DFT results

crystal, symmetry, method, energy above hull (E_hull) [meV/atom], cohesion energy [eV per atom], Fermi-level density of states [per eV per atom], band-structure Sommerfeld coefficient γ_band [mJ/(mol K²)], ρ [g cm⁻³]
La₃Rh₄In₄, #71, r²SCAN, 46, 4.66, 0.52, 13.5, 8.62